We ran r2SCAN+D4 on AgScSe2 (space group R-3m) (remark: the crystal is unstable) and found that its energy change ΔE on giving off solid Se is 0.12 eV atom⁻¹.